First-principles data

According to PET-MAD-S 1.6 (machine-learned potential), Al5Ga3Sb4As4 (#8) has a shear modulus (Hill average) of 31.91 GPa, a Young's modulus (Hill average) of 80.95 GPa, a Poisson's ratio (Hill average) of 0.268, a Vickers hardness (empirical estimate) of 4.819 GPa, a longitudinal speed of sound in a polycrystal of 4.763 km/s and a transverse speed of sound in a polycrystal of 2.680 km/s.
According to PET-OMat-S (machine-learned potential), Cu2Ge4Sb5As (#8) has a shear modulus (Hill average) of 20.12 GPa, a Young's modulus (Hill average) of 52.96 GPa, a highest zone-centre vibration of the computed cell of 231.6 cm⁻¹, an energy of mixing from CuGe2As3 and CuGe2Sb3 in the Imm2 structure of 1.282 meV/atom, a Poisson's ratio (Hill average) of 0.316 and a longitudinal speed of sound in a polycrystal of 3.687 km/s.